Task: estimate the r2SCAN result for the (110) face of beta-Zn<sub>2</sub>P<sub>2</sub>O<sub>7</sub> (terminated by 2 O over Zn, from the bulk band edges).
Answer: surface IP 7.68 eV

Q: What does rVV10 give for a two-dimensional crystal of B1 Se1 (two layers, turned 180°, Se over B)?
A: The IP is 5.53 eV.

Q: What does optB88-vdW give for a two-dimensional crystal of titanium palladium sulfide Ti<sub>2</sub>PdS<sub>6</sub> [P-1, no. 2] (3 layers)?
A: The surface IP is 5.64 eV.

Q: What does r2SCAN give for the (001) face of O5 Se2 Sr1 [P-1, no. 2]?
A: The surface IP is 6.90 eV.

Q: What does HSE06 give for the (110) surface of SnNb2O6 [C2/c] (ending in O over Sn, half a plane of O, Nb, 2 O and O, from the bulk band edges)?
A: The surface IP is 6.01 eV.

Q: What does HSE06 give for the (001) face of C<sub>11</sub>H<sub>16</sub>NO<sub>5</sub>P [P2<sub>1</sub>, no. 4] (terminated by H over H and 2 C, from the bulk band edges)?
A: The surface IP is 6.42 eV.

Task: estimate the r2SCAN+rVV10 result for the (011) face of potassium copper niobium sulfide K<sub>2</sub>CuNbS<sub>4</sub> [Fddd, no. 70] (terminated by K over S, from the bulk band edges).
Answer: surface IP 4.34 eV

Task: estimate the HSE06 result for the (11-20) face of potassium lead tin arsenide K<sub>2</sub>PbSnAs<sub>2</sub> [P3m1, no. 156] (8.4 Å film).
Answer: surface IP 3.54 eV